[BSE on r2SCAN] Ga₃SiCN₃ (Pm): linear dichroism at the C 1s absorption edge = 2.80 Mb, redshift of the first carbon K-edge peak from the conduction band onset by the Bethe-Salpeter equation = -2.4 eV
[r2SCAN+U shifted to the HSE06 gap] NiV₂O₄(SeO₃)₂ (P1̄): index of refraction at 589 nm along a principal axis tilted 45° from a = 2.18, refractive index at 589 nm at 21° to the c axis = 2.43, index of refraction at 32° to the b-axis for a wavelength of 589 nm = 2.48
[r2SCAN+rVV10 shifted to the HSE06 gap] C₂O₂Cl₄ (P2₁/c): refractive index at 589 nm at 15° to the c axis = 1.64, refractive index at 589 nm for light polarized along b = 1.69, index of refraction at 589 nm along a principal axis tilted 38° from a = 1.73
[Boltzmann equation in r2SCAN, with Se's mass set to 32] rock-salt magnesium selenide (Fm3̄m), temperature: 300, mass of: Se, mass: 32.0: relative coherence contribution to the lattice thermal conductivity at room temperature (BTE, r2SCAN, one element's mass changed) = 1.79 %, 4-phonon to total scattering rate ratio τ_4ph⁻¹/τ_tot⁻¹ for heat-carrying modes with one element's mass rescaled (phonon BTE, r2SCAN, 300 K) = 21.7 %, κ-weighted median phonon MFP at room temperature with mass substitution on one element (Boltzmann transport, r2SCAN meta-GGA) = 15.0 nm, r2SCAN phonon thermal conductivity in the a direction at room temperature from Boltzmann transport theory with one element's mass artificially altered = 10.93 W m⁻¹ K⁻¹, phonon thermal conductivity along the b axis at room temperature from r²SCAN Boltzmann transport calculations with the mass of one atomic species modified = 10.93 W m⁻¹ K⁻¹, phonon thermal conductivity in the c direction at room temperature from the BTE with r2SCAN force constants and one element assigned a different mass = 10.93 W m⁻¹ K⁻¹
[r2SCAN+rVV10] RhGeSe4 (C2/m): normalized first moment of the occupied Se 4p projected density of states about E_F = -3.04 eV
[PBEsol+DMFT] Mn₂₃C₆ (Fm3̄m), at 4.5 GPa: maximum long-time d-shell magnetic moment in the paramagnetic phase = 1.074 μB, maximum equal-time d-shell moment = 2.291 μB, quasiparticle mass renormalization = 1.677
[DFT-r2SCAN] Zr₂Ni₃CuGa₂ (P3m1): V/N = 14.6 Å^3/atom
[r2SCAN+rVV10] amorphous Nb–La–Zr–O (11.6 at.% Nb, 11.3 at.% La, 10.3 at.% Zr and 66.7 at.% O) (remark: a learned potential made the glass): Cahill–Pohl κ_min at room temperature = 0.86 W m⁻¹ K⁻¹, Cahill minimum lattice thermal conductivity κ_min at high temperature = 0.95 W m⁻¹ K⁻¹, speed of sound (longitudinal) = 4.93 km s⁻¹, S-wave velocity = 2.49 km s⁻¹